Simulation summary

With r2SCAN+rVV10 with HSE06 band edges, we obtain for the Bi$_2$In$_4$S$_9$(001)/HgF$_2$(110) heterointerface a band offset VBM(Bi$_2$In$_4$S$_9$) − VBM(HgF$_2$) of 2.01 eV and a band offset CBM(Bi$_2$In$_4$S$_9$) − CBM(HgF$_2$) of 1.83 eV.
Calculations on the CaTe(100)/Ca$_4$As$_2$O(001) heterointerface, coincidence cell 2 with r2SCAN+rVV10 with HSE06 band edges yield a band offset VBM(CaTe) − VBM(Ca$_4$As$_2$O) of -0.665 eV and a band offset CBM(CaTe) − CBM(Ca$_4$As$_2$O) of -0.500 eV.
With r2SCAN+rVV10 with HSE06 band edges, we obtain for the GeSe(100)/trigonal SiO$_2$(10$\bar{1}$1) heterointerface, coincidence cell 2 a band offset VBM(GeSe) − VBM(SiO$_2$) of 3.52 eV and a band offset CBM(GeSe) − CBM(SiO$_2$) of -3.01 eV.
Calculations on the InAs(100)/GaSb(100) heterointerface, coincidence cell 2 with r2SCAN+rVV10 yield a band offset VBM(InAs) − VBM(GaSb) of -0.60 eV. When the interface of GaSb with InAs is measured, the valence band offset is 0.51 eV (in size, InAs grown on GaSb).
Calculations on the rhombohedral Ga$_2$O$_3$(01$\bar{1}$2)/cubic HfO$_2$(110) heterointerface with r2SCAN+rVV10 with HSE06 band edges yield a band offset VBM(Ga$_2$O$_3$) − VBM(HfO$_2$) of -0.704 eV and a band offset CBM(Ga$_2$O$_3$) − CBM(HfO$_2$) of -1.50 eV. In the lab, the interface of HfO2 with Ga2O3 shows a valence band offset of 0.5 eV (HfO2's edge is the higher, single crystal, HfO2 by ALD, XPS Kraut method). In the lab, the interface of HfO2 with Ga2O3 (β) shows a conduction band offset of 1.3 eV (HfO2's edge is the higher, 298 K, 40 nm HfO2 film on Ga2O3, assuming HfO2 tunnelling mass 0.11, Fowler-Nordheim tunnelling).
With r2SCAN+rVV10 with HSE06 band edges, we obtain for F-43m GaSb(110) on F-43m ScNiSb(110) a band offset VBM(GaSb) − VBM(ScNiSb) of -0.375 eV and a band offset CBM(GaSb) − CBM(ScNiSb) of -0.121 eV.
With r2SCAN+rVV10 with HSE06 band edges, we obtain for the Cs$_2$Se$_3$(010)/NaYS$_2$(10$\bar{1}$4) heterointerface a band offset VBM(Cs$_2$Se$_3$) − VBM(NaYS$_2$) of 0.332 eV and a band offset CBM(Cs$_2$Se$_3$) − CBM(NaYS$_2$) of -1.21 eV.
With r2SCAN+rVV10 with HSE06 band edges, we obtain for F-43m CdS(110) on I-42d CuInSe2(110) a band offset VBM(CdS) − VBM(CuInSe$_2$) of -1.12 eV. In the lab, the interface of CdS with CuInSe2 (chalcopyrite) shows a valence band offset of 0.8 eV (in size, single crystal, (011) face, 298 K, CdS deposited at room temperature, non-reactive interface, photoelectron spectroscopy).
With r2SCAN+rVV10 with HSE06 band edges, we obtain for the ZnSe(100)/RuS$_2$(100) heterointerface a band offset VBM(ZnSe) − VBM(RuS$_2$) of -0.106 eV and a band offset CBM(ZnSe) − CBM(RuS$_2$) of 0.486 eV.
With HSE06, we obtain for the ZnGeAs$_2$(100)/InGaP$_2$(001) [zincblende (100)] heterointerface, coincidence cell 3 (remark: not checked against measurements) a band offset VBM(ZnGeAs$_2$) − VBM(InGaP$_2$) of 0.45 eV and a band offset CBM(ZnGeAs$_2$) − CBM(InGaP$_2$) of -0.30 eV.
With r2SCAN+rVV10 with HSE06 band edges, we obtain for the hexagonal MoS$_2$(0001)/SnWO$_4$(010) heterointerface a band offset VBM(MoS$_2$) − VBM(SnWO$_4$) of -0.22 eV and a band offset CBM(MoS$_2$) − CBM(SnWO$_4$) of -0.55 eV.
Calculations on the CoCr$_2$O$_4$(111)/Li$_2$O(111) heterointerface with r2SCAN+rVV10 with HSE06 band edges yield a band offset VBM(CoCr$_2$O$_4$) − VBM(Li$_2$O) of 0.454 eV and a band offset CBM(CoCr$_2$O$_4$) − CBM(Li$_2$O) of -2.36 eV.
Calculations on the Ca$_4$P$_2$O(001)/InSb(110) heterointerface with r2SCAN+rVV10 with HSE06 band edges yield a band offset VBM(Ca$_4$P$_2$O) − VBM(InSb) of -0.68 eV.
With r2SCAN+rVV10 with HSE06 band edges, we obtain for P41212 SiO2(101) on P-3m1 HfSe2(0001) a band offset VBM(SiO$_2$) − VBM(HfSe$_2$) of -3.85 eV and a band offset CBM(SiO$_2$) − CBM(HfSe$_2$) of 2.71 eV.
With r2SCAN+rVV10 with HSE06 band edges, we obtain for the LiCl(100)/Rb$_2$PbCl$_6$(100) heterointerface a band offset VBM(LiCl) − VBM(Rb$_2$PbCl$_6$) of -0.436 eV and a band offset CBM(LiCl) − CBM(Rb$_2$PbCl$_6$) of 5.18 eV.
Calculations on the KMgF$_3$(110)/GdTaO$_4$(001) heterointerface with r2SCAN+rVV10 with HSE06 band edges (remark: 4f levels left out) yield a band offset VBM(KMgF$_3$) − VBM(GdTaO$_4$) of -2.88 eV and a band offset CBM(KMgF$_3$) − CBM(GdTaO$_4$) of 1.31 eV.